Calculations on Cd2SiS4 (I-42m) with vdW-DF3-opt1 yield a volume of the conventional unit cell (Z = 2) of 335.6 Å³ and a volume per atom of 23.97 Å³.

Calculations on Y2VIr2Rh (C2/m) with PBEsol yield a volume of the conventional unit cell (Z = 2) of 207.7 Å³.

With MACE-MPA-0 (machine-learned potential), we obtain for cubic Ba2UCdO6 (Fm-3m) a volume of the conventional unit cell of 672.1 Å³ and a number of formula units Z of 4.

With HSEsol, we obtain for Y2Pt6B (Fm-3m) a volume of the conventional unit cell of 570.5 Å³, a number of atoms in the cell of 36 and a volume per atom of 15.85 Å³.

With PBE+rVV10L, we obtain for cubic LiLu4AlS8 (F-43m) a volume of the conventional unit cell of 1258 Å³ and a number of atoms in the cell of 56.

With r²SCAN, we obtain for orthorhombic NiGeS (Pca2_1) a volume of the conventional unit cell of 177.5 Å³ and a number of atoms in the cell of 12.

Calculations on La2BiSb (P4/mmm) with PET-OMAD-S (machine-learned potential) yield a volume of the conventional unit cell of 140.1 Å³ and a number of atoms in the cell of 4.

With PBEsol, we obtain for orthorhombic Ca2Cu3 (Immm) a volume of the conventional unit cell (10 atoms) of 192.3 Å³.

Calculations on trigonal NdCu3S3 (P-31m) with r²SCAN yield a volume of the conventional unit cell (14 atoms) of 256.2 Å³ and a volume per atom of 18.30 Å³.

Calculations on tetragonal Rb3Pa2S5Br2 (I4/mmm) with r2SCAN+rVV10 yield a volume of the conventional unit cell (Z = 2) of 772.6 Å³.

Calculations on tetragonal BaAl2HfO6 (P4/mmm) with PBEsol yield a volume of the conventional unit cell (10 atoms) of 103.5 Å³.

Calculations on MgTaPdAu (P4mm) with r²SCAN yield a volume of the conventional unit cell of 66.28 Å³ and a number of formula units Z of 1.

Calculations on orthorhombic CaCu2In (Pmma) with HSE06 yield a volume of the conventional unit cell (8 atoms) of 158.5 Å³.

Calculations on tetragonal Ba2ZrTiO6 (P4/mmm) with PBEsol yield a volume of the conventional unit cell of 136.0 Å³ and a number of formula units Z of 1.

With PET-MAD-S 1.6 (machine-learned potential), we obtain for trigonal Sr3Mg2Ag2As4 (P-3m1) a volume of the conventional unit cell of 275.2 Å³ and a number of formula units Z of 1.

Calculations on rhombohedral Ti2SSeTe2 (R3m) with rVV10 yield a volume of the conventional unit cell (hexagonal axes) of 445.1 Å³, a number of formula units Z of 3 and a volume per atom of 24.73 Å³.

With TM, we obtain for tetragonal In2Al3N5 (I-4m2) a volume of the conventional unit cell of 245.5 Å³ and a number of formula units Z of 2.

Calculations on SrAg2NpBr8 (P-1) with r2SCAN+U yield a volume of the conventional unit cell of 409.2 Å³ and a number of formula units Z of 1.

Calculations on tetragonal Sr2SnMnO6 (P4/mmm) with PET-OMat-S (machine-learned potential) (remark: not the ground state) yield a volume of the conventional unit cell of 128.6 Å³, a number of atoms in the cell of 10 and a volume per atom of 12.86 Å³.

With r²SCAN, we obtain for orthorhombic TaNbRu2Cu4 (Pmm2) a volume of the conventional unit cell of 109.2 Å³, a number of formula units Z of 1 and a volume per atom of 13.65 Å³.

With SevenNet-0 (machine-learned potential), we obtain for tetragonal ordered Ta0.5Nb0.5C (P4/mmm) a volume of the conventional unit cell of 45.37 Å³, a number of atoms in the cell of 4 and a volume per atom of 11.34 Å³.

Calculations on wurtzite CdSe (P6_3mc) with LDA yield a volume of the conventional unit cell (Z = 2) of 108.0 Å³.

With PBEsol, we obtain for orthorhombic Hf2WPt (Cmmm) a volume of the conventional unit cell of 141.9 Å³, a number of atoms in the cell of 8 and a volume per atom of 17.73 Å³.

With PBEsol, we obtain for trigonal Ti4W5 (P-3m1) a volume of the conventional unit cell of 140.4 Å³ and a number of atoms in the cell of 9.

Calculations on B4PAsSb2 (P3m1) with r²SCAN yield a volume of the conventional unit cell of 123.0 Å³ and a number of formula units Z of 1.

With MACE-MPA-0+D3(BJ) (machine-learned potential), we obtain for orthorhombic Sb2Se3 (Pnma) a volume of the conventional unit cell of 547.5 Å³, a number of formula units Z of 4 and a volume per atom of 27.38 Å³.

Calculations on orthorhombic ordered Hf0.5Ti0.5O2 (Cmmm) with r²SCAN yield a volume of the conventional unit cell (12 atoms) of 137.6 Å³ and a volume per atom of 11.47 Å³.

Calculations on RhAuCd2In2 (P4/mmm) with PBEsol yield a volume of the conventional unit cell (24 atoms) of 520.7 Å³.

Calculations on trigonal ordered Cd0.5Zn0.5Se (P3m1) with MACE-MPA-0 (machine-learned potential) yield a volume of the conventional unit cell (4 atoms) of 107.5 Å³.

Calculations on monoclinic RbAuSe3 (C2/c) with r2SCAN+rVV10 yield a volume of the conventional unit cell (Z = 4) of 591.6 Å³.

With r²SCAN, we obtain for hexagonal Ca3RhGa3Ge2 (P-62m) a volume of the conventional unit cell (Z = 1) of 180.0 Å³.

With SevenNet-l3i5 (machine-learned potential), we obtain for tetragonal ordered Hf0.75Ti0.25S2 (P-4m2) a volume of the conventional unit cell (12 atoms) of 242.9 Å³.